Calculated properties

At the r²SCAN level, SrPd$_2$Si (Cmcm) shows a hull distance of 37 meV atom⁻¹, an E$_{coh}$ per atom of 4.42 eV per atom, a total density of states (TDOS) at E$_F$ of 0.39 per eV per atom, a bare Sommerfeld coefficient of 3.64 mJ/(mol K²) and a crystallographic density D$_x$ of 6.59 g cm⁻³.

According to r²SCAN, NiRhZn$_6$ (Fmmm) has a hull distance of 97 meV atom⁻¹, an E$_{coh}$ per atom of 2.56 eV per atom, a total density of states (TDOS) at E$_F$ of 0.34 per eV per atom, a bare Sommerfeld coefficient of 6.40 mJ/(mol K²) and a crystallographic density D$_x$ of 8.70 g cm⁻³.

According to r²SCAN, LaMg$_4$Pd$_2$ (Cmmm) has a hull distance of 72 meV atom⁻¹, an E$_{coh}$ per atom of 3.17 eV per atom, a total density of states (TDOS) at E$_F$ of 0.50 per eV per atom, a bare Sommerfeld coefficient of 8.26 mJ/(mol K²) and a crystallographic density D$_x$ of 4.87 g cm⁻³.

At the r²SCAN level, Nb$_3$RhIr$_2$ (P4/mmm) shows a hull distance of 21 meV atom⁻¹, an E$_{coh}$ per atom of 7.04 eV per atom, a total density of states (TDOS) at E$_F$ of 0.78 per eV per atom, a bare Sommerfeld coefficient of 10.98 mJ/(mol K²), a crystallographic density D$_x$ of 13.44 g cm⁻³ and a formation energy E$_f$ calculated with spin–orbit coupling (SOC) of -0.541 eV per atom.